## MnFeRhSi in F-43m
r²SCAN results
real part ε_1 of the complex permittivity for 633 nm light: 8.4
Im(ε) at 633 nm: 19

## NbV2Mn3Al6 in Imm2
LDA results
atomic volume: 12.8 Å³ per atom